Simulation summary

Task: estimate the r2SCAN meta-GGA result for LaOH [R-3m, rhombohedral].
Answer: volume of the conventional unit cell (hexagonal axes) 282.0 Å³ and number of atoms in the cell 18